Calculated properties

When H8 N4 Na1 Y1 (space group Cc) is calculated with r2SCAN shifted to the HSE06 gap, the threshold energy for direct absorption of 1 per micrometer is 4.54 eV, the calculated absorption onset relative to the band gap is 0.13 eV, the threshold energy for direct absorption of 10 per micrometer is 5.81 eV, the direct absorption coefficient at 589 nm is 0.00 per μm and the maximum theoretical PV efficiency for a 0.5-micrometer-thick absorber (direct absorption only) is 0.0 %.
When ScZnSb2 (space group Cm) is calculated with r²SCAN, the elastic tensor component C<sub>44</sub> is 36.7 GPa, the elastic tensor component C<sub>55</sub> is 29.1 GPa, the elastic tensor component C<sub>66</sub> is 11.9 GPa, the elastic tensor component C<sub>15</sub> is -9.7 GPa, the elastic tensor component C<sub>25</sub> is 5.3 GPa and the elastic tensor component C<sub>35</sub> is -0.7 GPa.
We ran r²SCAN on Zn2SnSiN4 (space group Pmn21) and found that its energy above hull (E<sub>hull</sub>) is 21 meV/atom, its cohesive energy per atom is 4.26 eV/atom, its calculated density is 5.90 g cm⁻³ and its spin-orbit-corrected formation energy per atom is -0.505 eV/atom.
We ran r²SCAN on Al5 Mn1 Ni2 (space group I4/mmm) and found that its lightness in the CIE L*a*b* color space is 80, its a* (CIELAB colour) is 1, its b* value is 2 and its CIELAB chroma C* is 2.
We ran r2SCAN+rVV10 on Ag4 Cl7 Hg1 (space group P-1) and found that its elastic tensor component C<sub>45</sub> is -0.1 GPa, its elastic tensor component C<sub>46</sub> is -0.3 GPa and its elastic tensor component C<sub>56</sub> is -0.4 GPa.
We ran r²SCAN on Cu1 K1 Np1 S3 (space group Cmcm) and found that its spin splitting between the valence band edges is 0.26 eV and its energy separation between the spin-up and spin-down conduction band minima is 0.67 eV.
We ran r²SCAN on Cs2 F8 U1 (space group Imm2) and found that its E<sub>form</sub> is -3.4 eV/atom.
We ran r²SCAN on Ga1 Mn3 N1 (space group Cmcm) and found that its net magnetic moment μ is 0.6 Bohr magnetons per atom.
When Pt2Te (space group P63/mmc) is calculated with PBEsol, the atomic volume is 19 A^3/atom.
When a ScS(100) [Fm-3m] contact on Y<sub>3</sub>GaO<sub>6</sub>(110) [Cmc2<sub>1</sub>] is calculated with r2SCAN+rVV10 with HSE06 band edges (remark: this method failed a lab check: a barrier's change between two metals on one substrate), the E<sub>c</sub> − E<sub>F</sub> at the interface is 1.02 eV and the E<sub>F</sub> − E<sub>v</sub> at the interface is 4.41 eV.
We ran r2SCAN+rVV10 on Cs2Cr2USe6 (space group C2/m) (at 600 K) and found that its frequency at which the normalised accumulated lattice thermal conductivity reaches 50% is 30 1/cm and its frequency at which the normalised accumulated lattice thermal conductivity reaches 90% is 103 1/cm.
When CoNi9Rh2 (space group P4/mmm) is calculated with r²SCAN, the Drude plasma frequency is 5.59 eV, the Fermi velocity v<sub>F</sub> (rms) is 3.70 ×10⁵ m/s, the ρ<sub>0λ</sub> product is 7.50 ×10⁻¹⁶ Ω m², the min. plasma freq. is 5.43 eV, the Drude plasma energy (maximum over directions) is 5.66 eV and the ρ × λ (best axis) is 7.12 ×10⁻¹⁶ Ω m².
We ran r²SCAN on As3 In5 P2 (space group I-4m2) and found that its lowest optical phonon frequency at Γ (imaginary shown as negative) is 46.09 1/cm.
We ran r²SCAN on Ba1 In2 La3 (space group Pm) and found that its 5p orbital population per Ba atom (occupied states) is 5.9, its barycentre of the filled part of the Ba 5p band referenced to the Fermi energy is -14.17 eV, its 5d orbital population per La atom (occupied states) is 2.2, its barycentre of the filled part of the La 5d band referenced to the Fermi energy is -1.23 eV, its 4f orbital population per La atom (occupied states) is 0.1 and its barycentre of the filled part of the La 4f band referenced to the Fermi energy is -0.75 eV.
We ran r²SCAN on Co1 Zn2 Zr6 (space group P-62m) and found that its real dielectric function ε<sub>1</sub>(633 nm) is -1.3 and its optical dielectric constant (imaginary part, 633 nm) is 25.
We ran HSE06 on Rh2 Si2 Sr1 (space group Fddd) and found that its calculated band gap is 0.0 eV.
When O6 Ta2 Zn1 (space group C2) is calculated with HSE06+BSE, the binding energy E<sub>b</sub> of the lowest-energy direct exciton is 0.829 eV, the optical gap (lowest bright exciton) is 4.971 eV, the energy at which optical absorption first reaches 10 per micrometre is 5.030 eV, the R at 589 nm is 13.65 % and the refractive index n (λ = 589 nm) is 2.172.
We ran HSE06 on a strontium dopant on a silicon site (SrSi) in alpha-Si<sub>3</sub>N<sub>4</sub> (6c site (0.08, 0.51, 0)) and found that its luminescence band width at room temperature for capture of an electron by the defect with charge -1 is 0.72 eV.
When N1 Nb2 (space group P6<sub>3</sub>/mmc) is calculated with LDA, the N(E) within ~0.2 eV of E<sub>F</sub> is 0.506 states/eV per atom.
We ran r²SCAN on Ca2 Cu1 Ir2 (space group Immm) and found that its spectral width of the hyperbolic regime is 0.25 eV and its avg. Im ε<sub>inter</sub> for λ from 800 to 2500 nm is 24.
We ran r²SCAN on Fe1 Pd2 (space group I4/mmm) and found that its modulus of elasticity in shear is 62.5 GPa, its E-modulus is 168 GPa, its Poisson ratio (ν) is 0.34, its calculated density is 10.5 g cm⁻³, its bulk modulus (K) is 178 GPa and its universal anisotropy index (5G_V/G<sub>R</sub> + K<sub>V</sub>/K<sub>R</sub> − 6) is 0.82.
We ran r2SCAN+U on O20 Tc3 Ti7 (space group I4<sub>1</sub>md) and found that its net magnetic moment μ is 0.1 Bohr magnetons per atom.
We ran r²SCAN on Ca1 Cu4 Y1 (space group Immm) and found that its bulk resistivity times mean free path along the axis where the product is largest is 15.2 ×10⁻¹⁶ Ω m².
We ran r²SCAN on O11 Sr1 Ta4 (space group P6<sub>3</sub>22) and found that its percentage change in lattice constant a for a volume change of 1% is 0.38 and its percent c-axis strain at 1% volumetric strain is 0.24.